Simulation summary

When holes in ordered GaSb0.5P0.5 (I-42d) is calculated with HSE06 + spin-orbit coupling, the peak relaxation-time-normalized power factor at room temperature is 6.7 ×10¹⁰ W/(m K² s), the peak relaxation-time-normalized power factor at 600 K is 25 ×10¹⁰ W/(m K² s) and the peak relaxation-time-normalized power factor at 900 K is 51 ×10¹⁰ W/(m K² s). We ran r2SCAN + spin-orbit coupling on holes in O11 Se2 V2 (C2/c) and found that its peak relaxation-time-normalized power factor at room temperature is 10 ×10¹⁰ W/(m K² s) and its peak relaxation-time-normalized power factor at 600 K is 13 ×10¹⁰ W/(m K² s). We ran r2SCAN + spin-orbit coupling on holes in InGeTe3 (P-31m) (remark: The undoped crystal's own electrons and holes change the coefficient by 10 μV/K or more up to 10¹⁸ per cm³ at 600 K and up to 10¹⁹ at 900 K, and the second set's often at heavier doping and lower temperature too. Those values, of which some even have their sign reversed, hang on the gap, and on giving electrons and holes the same relaxation time. r2SCAN usually makes a gap too narrow. HSE06 gives these bands a gap of 0.78 eV) and found that its peak relaxation-time-normalized power factor at room temperature is 15 ×10¹⁰ W/(m K² s), its peak relaxation-time-normalized power factor at 600 K is 35 ×10¹⁰ W/(m K² s) and its peak relaxation-time-normalized power factor at 900 K is 49 ×10¹⁰ W/(m K² s). We ran r2SCAN + spin-orbit coupling on CB electrons in As1 Cu3 O4 (I-42m) (remark: The undoped crystal's own electrons and holes change the coefficient by 10 μV/K or more up to 10²⁰ per cm³ at 300 K, up to 10²¹ at 600 K and up to 10²¹ at 900 K, and the second set's often at heavier doping and lower temperature too. Those values hang on the overlap, and on giving electrons and holes the same relaxation time. r2SCAN can close a real gap. HSE06 gives these bands a gap of 0.39 eV) and found that its peak relaxation-time-normalized power factor at room temperature is 4.2 ×10¹⁰ W/(m K² s), its peak relaxation-time-normalized power factor at 600 K is 11 ×10¹⁰ W/(m K² s) and its peak relaxation-time-normalized power factor at 900 K is 19 ×10¹⁰ W/(m K² s). We ran r2SCAN + spin-orbit coupling on electrons in NH4BeF3 (P21/c) and found that its peak relaxation-time-normalized power factor at room temperature is 3.3 ×10¹⁰ W/(m K² s), its peak relaxation-time-normalized power factor at 600 K is 9.5 ×10¹⁰ W/(m K² s) and its peak relaxation-time-normalized power factor at 900 K is 17 ×10¹⁰ W/(m K² s). When holes in Hf3 Ni4 Sb4 (I-42m) is calculated with r2SCAN + spin-orbit coupling (remark: The undoped crystal's own electrons and holes change the coefficient by 10 μV/K or more up to 10¹⁸ per cm³ at 600 K and up to 10¹⁹ at 900 K, and the second set's often at heavier doping and lower temperature too. Those values, of which some even have their sign reversed, hang on the gap, and on giving electrons and holes the same relaxation time. HSE06 gives these bands a gap of 0.84 eV), the peak relaxation-time-normalized power factor at room temperature is 28 ×10¹⁰ W/(m K² s), the peak relaxation-time-normalized power factor at 600 K is 54 ×10¹⁰ W/(m K² s) and the peak relaxation-time-normalized power factor at 900 K is 66 ×10¹⁰ W/(m K² s). When holes in Ca3 O4 Zn1 (P4/mmm) is calculated with HSE06 + spin-orbit coupling, the peak relaxation-time-normalized power factor at room temperature is 38 ×10¹⁰ W/(m K² s), the peak relaxation-time-normalized power factor at 600 K is 63 ×10¹⁰ W/(m K² s) and the peak relaxation-time-normalized power factor at 900 K is 76 ×10¹⁰ W/(m K² s). When CB electrons in stannite copper cadmium tin sulfide (I-42m) is calculated with r2SCAN + spin-orbit coupling (remark: The undoped crystal's own electrons and holes change the coefficient by 10 μV/K or more up to 10¹⁸ per cm³ at 600 K and up to 10¹⁹ at 900 K, and the second set's often at heavier doping and lower temperature too. Those values hang on the gap, and on giving electrons and holes the same relaxation time. r2SCAN usually makes a gap too narrow. HSE06 gives these bands a gap of 1.07 eV), the peak relaxation-time-normalized power factor at room temperature is 1.0 ×10¹⁰ W/(m K² s), the peak relaxation-time-normalized power factor at 600 K is 3.2 ×10¹⁰ W/(m K² s) and the peak relaxation-time-normalized power factor at 900 K is 8.5 ×10¹⁰ W/(m K² s). When CB electrons in Cs2 Ge2 Hg3 S8 (P-1) is calculated with r2SCAN + spin-orbit coupling, the peak thermoelectric power factor per relaxation time at room temperature for a thermopower magnitude of 100 μV/K or more is 2.6 ×10¹⁰ W/(m K² s) and the peak thermoelectric power factor per relaxation time at 600 K for a thermopower magnitude of 100 μV/K or more is 14 ×10¹⁰ W/(m K² s). When holes in Ag2BeSiTe4 (I-4) is calculated with HSE06 + spin-orbit coupling, the peak relaxation-time-normalized power factor at room temperature is 6.5 ×10¹⁰ W/(m K² s), the peak relaxation-time-normalized power factor at 600 K is 22 ×10¹⁰ W/(m K² s) and the peak relaxation-time-normalized power factor at 900 K is 39 ×10¹⁰ W/(m K² s). We ran r2SCAN + spin-orbit coupling on holes in anti-Ruddlesden-Popper Ba4Sb2O (I4/mmm) (remark: The undoped crystal's own electrons and holes change the coefficient by 10 μV/K or more up to 10¹⁸ per cm³ at 900 K, and the second set's often at heavier doping and lower temperature too. Those values hang on the gap, and on giving electrons and holes the same relaxation time. r2SCAN usually makes a gap too narrow. HSE06 gives these bands a gap of 0.95 eV) and found that its peak relaxation-time-normalized power factor at room temperature is 4.0 ×10¹⁰ W/(m K² s), its peak relaxation-time-normalized power factor at 600 K is 9.0 ×10¹⁰ W/(m K² s) and its peak relaxation-time-normalized power factor at 900 K is 16 ×10¹⁰ W/(m K² s). We ran HSE06 + spin-orbit coupling on holes in Ca6 O8 Pt1 (Fm-3m) and found that its peak relaxation-time-normalized power factor at room temperature is 13 ×10¹⁰ W/(m K² s), its peak relaxation-time-normalized power factor at 600 K is 14 ×10¹⁰ W/(m K² s) and its peak relaxation-time-normalized power factor at 900 K is 12 ×10¹⁰ W/(m K² s). We ran r2SCAN + spin-orbit coupling on CB electrons in ordered In0.5Ga0.5F2 (C2/c) and found that its peak relaxation-time-normalized power factor at room temperature is 9.5 ×10¹⁰ W/(m K² s), its peak relaxation-time-normalized power factor at 600 K is 25 ×10¹⁰ W/(m K² s) and its peak relaxation-time-normalized power factor at 900 K is 43 ×10¹⁰ W/(m K² s). We ran r2SCAN + spin-orbit coupling on CB electrons in Tb2O2S (terbium oxysulfide) (P-3m1) and found that its peak relaxation-time-normalized power factor at room temperature is 6.6 ×10¹⁰ W/(m K² s), its peak relaxation-time-normalized power factor at 600 K is 18 ×10¹⁰ W/(m K² s) and its peak relaxation-time-normalized power factor at 900 K is 35 ×10¹⁰ W/(m K² s). When electrons in Ag3AsS4 (Pmn21) is calculated with r2SCAN + spin-orbit coupling (remark: The undoped crystal's own electrons and holes change the coefficient by 10 μV/K or more up to 10¹⁸ per cm³ at 900 K, and the second set's often at heavier doping and lower temperature too. Those values hang on the gap, and on giving electrons and holes the same relaxation time. r2SCAN usually makes a gap too narrow. HSE06 gives these bands a gap of 1.56 eV), the peak relaxation-time-normalized power factor at room temperature is 1.6 ×10¹⁰ W/(m K² s), the peak relaxation-time-normalized power factor at 600 K is 5.2 ×10¹⁰ W/(m K² s) and the peak relaxation-time-normalized power factor at 900 K is 9.6 ×10¹⁰ W/(m K² s). We ran HSE06 + spin-orbit coupling on holes in Ba2 Cu1 F1 O2 (R-3m) (remark: The holes are so heavy that they may hop rather than move in bands, which the calculation assumes) and found that its peak relaxation-time-normalized power factor at room temperature is 18 ×10¹⁰ W/(m K² s), its peak relaxation-time-normalized power factor at 600 K is 22 ×10¹⁰ W/(m K² s) and its peak relaxation-time-normalized power factor at 900 K is 22 ×10¹⁰ W/(m K² s).